[r²SCAN+rVV10] monoclinic LiTiP2S6 [C2, No. 5]: formation enthalpy = -0.85 eV per atom
[r²SCAN+D4] ZnSbAs [Pna21]: formation enthalpy = -0.11 eV per atom